{"compound": "Zn(NH3)CO3", "space_group": "Pna2_1", "system": "substitutional S on the N site (SN), in equilibrium with the competing phases the host would decompose into", "method": "r2SCAN+rVV10 with HSE06 band edges", "defect formation energy E^f for a mid-gap Fermi level [eV]": 2.83}
{"compound": "ordered Ge0.3125Si0.6875", "space_group": "P1", "system": "substitutional In on the Ge site (InGe), 1a site (0.49, 0.43, 0.69), most favorable growth conditions for the defect", "method": "r2SCAN with HSE06 band edges", "defect formation energy E^f for a mid-gap Fermi level [eV]": 0.88}
{"compound": "B2CS", "space_group": "I-42d", "system": "vacancy on the B sublattice (VB), under the most favorable growth conditions for the defect", "method": "r2SCAN with HSE06 band edges", "defect formation energy E^f for a mid-gap Fermi level [eV]": 2.79}
{"compound": "ordered Mg0.75Zn0.25O", "space_group": "Cm", "system": "Zn interstitial (Zn(i)), under the most favorable growth conditions for the defect", "method": "r2SCAN with HSE06 band edges", "remark": "further charges may be stable", "defect formation energy E^f for a mid-gap Fermi level [eV]": 2.18}
{"compound": "gallium aluminum phosphide (GaAl2P3)", "space_group": "Cc", "system": "substitutional Gd on the Ga site (GdGa), under the most favorable growth conditions for the defect", "method": "r2SCAN with HSE06 band edges", "defect formation energy E^f for a mid-gap Fermi level [eV]": 2.28}
{"compound": "tetragonal Sr2ZnMoO6", "system": "vacancy on the Sr sublattice (VSr), under the most favorable growth conditions for the defect", "method": "r2SCAN with HSE06 band edges", "remark": "further charges may be stable", "defect formation energy E^f for a mid-gap Fermi level [eV]": 2.68}
{"compound": "3C-SiC", "space_group": "F-43m", "system": "vacancy on the Si sublattice (VSi), under the most favorable growth conditions for the defect", "method": "r2SCAN with HSE06 band edges", "remark": "further charges may be stable", "defect formation energy E^f for a mid-gap Fermi level [eV]": 5.27}
{"compound": "yttrium gallium sulfide (YGaS3)", "space_group": "Ama2", "system": "substitutional F on the S site (FS), Wyckoff site 4b, x = 0.25, y = 0.39, z = 0.71, growth conditions minimizing the defect formation energy", "method": "r2SCAN+rVV10 with HSE06 band edges", "defect formation energy E^f for a mid-gap Fermi level [eV]": 1.17}
{"compound": "Ca2BiO2(AsO4)", "space_group": "Cmc21", "system": "Si on As's site, in the growth that favours it most", "method": "r2SCAN with HSE06 band edges", "remark": "further charges may be stable", "defect formation energy E^f for a mid-gap Fermi level [eV]": -0.23}
{"compound": "AgIn5Se8", "space_group": "P-42m", "system": "interstitial H, in the growth that favours it most", "method": "r2SCAN+rVV10 with HSE06 band edges", "defect formation energy E^f for a mid-gap Fermi level [eV]": 0.84}
{"compound": "ordered Hf0.5Zr0.5O2", "space_group": "Cmmm", "system": "substitutional Al on the Zr site (AlZr), under the most favorable growth conditions for the defect", "method": "r2SCAN with HSE06 band edges", "defect formation energy E^f for a mid-gap Fermi level [eV]": 0.50}
{"compound": "MgSn(BO3)2", "space_group": "R-3", "system": "vacancy on the O sublattice (VO), under the most favorable growth conditions for the defect", "method": "r2SCAN with HSE06 band edges", "remark": "further charges may be stable", "defect formation energy E^f for a mid-gap Fermi level [eV]": 2.75}
{"compound": "KTP-type KGeO(PO4)", "system": "substitutional Ga on the Ge site (GaGe), 4a site (0.13, 0.5, 0.56), most favorable growth conditions for the defect", "method": "r2SCAN with HSE06 band edges", "defect formation energy E^f for a mid-gap Fermi level [eV]": 0.29}
{"compound": "YCuTeS", "space_group": "P21/c", "system": "Mg on Cu's site, in the growth that favours it most", "method": "r2SCAN with HSE06 band edges", "defect formation energy E^f for a mid-gap Fermi level [eV]": 1.04}
{"compound": "AgSnO(PO4)", "space_group": "C2/c", "system": "interstitial H, in equilibrium with the phases into which the crystal would decompose", "method": "r2SCAN with HSE06 band edges", "remark": "further charges may be stable", "defect formation energy E^f for a mid-gap Fermi level [eV]": 1.08}
{"compound": "diamond cubic Si", "space_group": "Fd-3m", "system": "Fe on Si's site, in the growth that favours it most", "method": "r2SCAN with HSE06 band edges", "remark": "further charges may be stable", "defect formation energy E^f for a mid-gap Fermi level [eV]": 3.38}
{"compound": "epsilon-InSe", "system": "vacancy on the In sublattice (VIn), Wyckoff site 2h, x = 1/3, y = 2/3, z = 0.42, optimal growth conditions for forming this defect", "method": "r2SCAN+rVV10 with HSE06 band edges", "remark": "further charges may be stable", "defect formation energy E^f for a mid-gap Fermi level [eV]": 1.72}
{"compound": "ordered Ga0.5Al1.5O3", "space_group": "R-3", "system": "antisite Al on the Ga sublattice (AlGa), under the most favorable growth conditions for the defect", "method": "r2SCAN with HSE06 band edges", "remark": "Its formation energy is below zero at every Fermi level, so either the crystal takes up this defect in bulk, or a competing phase that would limit it isn't listed", "defect formation energy E^f for a mid-gap Fermi level [eV]": -0.18}
{"compound": "Ba2InSbSe5", "space_group": "Cmc2_1", "system": "H interstitial (H(i)), under the most favorable growth conditions for the defect", "method": "r2SCAN+rVV10 with HSE06 band edges", "remark": "By its imaginary polar vibration the perfect crystal would distort at 0 K, and these numbers are for the undistorted form", "defect formation energy E^f for a mid-gap Fermi level [eV]": 1.23}
{"compound": "anatase TiO2", "system": "Cl interstitial (Cl(i)), under the most favorable growth conditions for the defect", "method": "r2SCAN with HSE06 band edges", "remark": "further charges may be stable", "defect formation energy E^f for a mid-gap Fermi level [eV]": 4.82}
{"compound": "InPS4", "space_group": "I-4", "system": "S interstitial (S(i)), under the most favorable growth conditions for the defect", "method": "r2SCAN with HSE06 band edges", "defect formation energy E^f for a mid-gap Fermi level [eV]": 1.01}
{"compound": "Si5O(PO4)6", "space_group": "R-3", "system": "vacancy on the O sublattice (VO), 18f (0.06, 0.21, 0.96), growth conditions giving the lowest defect formation energy", "method": "r2SCAN with HSE06 band edges", "remark": "further charges may be stable", "defect formation energy E^f for a mid-gap Fermi level [eV]": 1.67}
{"compound": "ordered Sn0.25Ge0.75O2", "space_group": "Immm", "system": "substitutional Sb on the Ge site (SbGe), 4f position, fractional coordinates 0.25, 0.5, 0, optimal growth conditions for forming this defect", "method": "r2SCAN with HSE06 band edges", "remark": "further charges may be stable", "defect formation energy E^f for a mid-gap Fermi level [eV]": -0.82}
{"compound": "CuGa2AsSe2", "space_group": "I-4m2", "system": "Cu vacancy, in the growth that favours it most", "method": "r2SCAN with HSE06 band edges", "defect formation energy E^f for a mid-gap Fermi level [eV]": 0.18}